Q: What does PBEsol give for wurtzite zinc sulfide (+1.5% biaxial strain in the (0001) plane)?
A: The lowest zone-center optical phonon frequency (negative if imaginary) is 69.41 cm⁻¹, the isotropic average of the lattice thermal conductivity tensor at 300 K is 36.86 W/m-K, the basal-plane (⊥ c) lattice thermal conductivity at T = 300 K is 37.15 W/m-K, the phonon thermal conductivity along the c-axis at 300 K is 36.28 W/m-K and the average lattice thermal conductivity of the isotopically pure crystal at 300 K is 41.06 W/m-K.
Experimentally, unstrained ZnS (cubic, F-43m) has a thermal conductivity of 26.6 W/(m K) (single crystal, 298 K). Experimentally, unstrained ZnS (wurtzite, P63mc) has a thermal conductivity of 27 W/(m K) (in the basal plane). Experimentally, unstrained ZnS (zincblende, F-43m) has a thermal conductivity of 26.4 W/(m K) (273 K, natural mineral).

Q: What does PBE give for K2ZrSe3 [C2/m]?
A: The net spin moment is 0.0 μ_B/atom.

Task: estimate the PBEsol result for HfWRuC [P-6m2].
Answer: density of states N(E) averaged over approximately EF ± 0.2 eV 0.475 states/eV per atom, Hill-averaged shear modulus GH 120.6 GPa, Young's modulus (Voigt–Reuss–Hill average) 314.2 GPa, elastic stiffness constant C11 434.9 GPa, elastic stiffness constant C12 170.5 GPa and elastic stiffness constant C13 167.7 GPa

Task: estimate the r2SCAN result for chalcopyrite-type NaPN2.
Answer: mass density 3.16 g/cm^3

Task: estimate the r2SCAN+rVV10 with independent particles and HSE06's gap, at long wavelengths result for LiPS4 [C2/m] (gap: HSE06, wavelength: 589, thickness: 500).
Answer: static refractive index in the independent-particle approximation 2.13 and Δn(ω→0) in the IPA 0.341

Task: estimate the r2SCAN result for NaBaFe2O6 [P4/mmm].
Answer: mass density 5.44 g/cm^3, cohesive energy 4.69 eV/atom and DOS(EF) 0.277 per eV per atom

Q: What does PBEsol give for TiVC2 [P-4m2]?
A: The lowest zone-center optical phonon frequency (negative if imaginary) is 208.3 cm⁻¹.

Task: estimate the WC result for MgZn2Se3 [I-4m2].
Answer: lowest zone-center optical phonon frequency (negative if imaginary) 53.64 cm⁻¹

Task: estimate the r2SCAN+rVV10 result for BYNO [Fm-3m].
Answer: formation energy -3.5 eV/atom

Task: estimate the PET-OMAD-S (machine-learned potential) result for Hf2Ge [I4/mcm] (remark: without LO-TO splitting).
Answer: ω_max(Γ) 227 cm⁻¹

Q: What does HSE06 give for RhSi3SbAs2 [Cm]?
A: The calculated bandgap energy is 1.1 eV.

Task: estimate the r2SCAN result for KNaCl2 [Imma].
Answer: net spin moment 0.0 μ_B/atom

Task: estimate the HSE06 result for cubic ruthenium diselenide.
Answer: calculated bandgap energy 1.2 eV
As measured, it has a band gap of 0.9 eV.

Q: What does PBE give for the (10-10) facet of LaRu2 [P6_3/mmc]?
A: The work function φ is 2.6 eV.

Q: What does PBE+U give for iron antimonate [Cm]?
A: The mass density is 5.78 g/cm^3.
When FeSbO4 (rutile, P42/mnm) is measured, the density is 6 g/cm³ (powder).

Q: What does r2SCAN+rVV10 give for Na5Ti3O8 [R-3m] (remark: the magnetic order is undecided)?
A: The net spin moment is 0.0 μ_B/atom.